DFT results

When V3PdSb3 [C2] is calculated with r2SCAN+rVV10, the cell volume is 1564 Å³, the number of formula units Z is 12 and the volume per atom is 18.62 Å³.